DFT results

Within HSE06+SOC, Ge0.875Si0.125/In0.25Ga0.75P0.5Sb0.5 on In0.25Ga0.75As(110) is found to have a valence-band offset (Ge0.875Si0.125 minus In0.25Ga0.75P0.5Sb0.5) of 0.218 eV, a computed E_g(Ge0.875Si0.125) of 0.392 eV and a computed E_g(In0.25Ga0.75P0.5Sb0.5) of 1.08 eV.
α-VIr was studied in HSE12s, where its lowest optical-branch frequency at the BZ center (negative for an imaginary mode) equals 133.6 cm-1.